First-principles data

Hf2Co7 (space group Fmmm)
functional: r²SCAN
net magnetic moment μ: 1.08 μ_B/atom

Th2Co17 (space group R-3m)
functional: r²SCAN
net magnetic moment μ: 1.40 μ_B/atom
expt.: saturation moment per atom = 1.27 μB (Th2Zn17 type, 0 K)

Li2GdIn (space group Fm-3m)
functional: GGA-PBE
net magnetic moment μ: 1.77 μ_B/atom

Pt4AlSi (space group P4/mmm)
functional: GGA-PBEsol
net magnetic moment μ: 0.00 μ_B/atom

vanadium(III) fluoride (space group Fd-3m)
functional: r²SCAN
net magnetic moment μ: 0.50 μ_B/atom

Y3B2 (space group P-6m2)
functional: r²SCAN
remark: the magnetic order is undecided
net magnetic moment μ: 0.14 μ_B/atom

KBe2F5 (space group P31m)
functional: r2SCAN+rVV10
net magnetic moment μ: 0.00 μ_B/atom

NiAuF5 (space group P4/mmm)
functional: r2SCAN+U
net magnetic moment μ: 0.00 μ_B/atom

Tl2ICl (space group Fm-3m)
functional: r2SCAN+rVV10
net magnetic moment μ: 0.00 μ_B/atom

YRu2B2C (space group I4/mmm)
functional: r²SCAN
net magnetic moment μ: 0.00 μ_B/atom

ThWOs2 (space group R-3m)
functional: r²SCAN
net magnetic moment μ: 0.00 μ_B/atom

Cs2MnAuAs (space group P4/nmm)
functional: r2SCAN+rVV10
net magnetic moment μ: 0.00 μ_B/atom

BeB2S4 (space group I-4)
functional: HSEsol
net magnetic moment μ: 0.00 μ_B/atom

MgMnNi2Si2 (space group P21/m)
functional: r²SCAN
net magnetic moment μ: 0.00 μ_B/atom

BaYCo4P4 (space group P4/mmm)
functional: r²SCAN
remark: the magnetic order is undecided
net magnetic moment μ: 0.30 μ_B/atom

RaBaAu (space group R3m)
functional: r²SCAN
net magnetic moment μ: 0.00 μ_B/atom

BaFe2Sb2 (space group I4/mmm)
functional: r2SCAN+rVV10
net magnetic moment μ: 0.00 μ_B/atom

Gd3GaS6 (space group Pnnm)
functional: GGA-PBE
net magnetic moment μ: 0.70 μ_B/atom

TaCuAl (space group Cmcm)
functional: r²SCAN
net magnetic moment μ: 0.00 μ_B/atom

Mn4Sb3As (space group P-6m2)
functional: r²SCAN
net magnetic moment μ: 1.75 μ_B/atom

Dy2HgSn2 (space group P4/mbm)
functional: r²SCAN
remark: 4f moments left out
net magnetic moment μ: 0.00 μ_B/atom

LiAuSb (space group F-43m)
functional: r2SCAN+rVV10
net magnetic moment μ: 0.00 μ_B/atom

Sr2MgZn3 (space group P-6m2)
functional: r²SCAN
net magnetic moment μ: 0.00 μ_B/atom

WMoSi3 (space group P4/nmm)
functional: r²SCAN
net magnetic moment μ: 0.00 μ_B/atom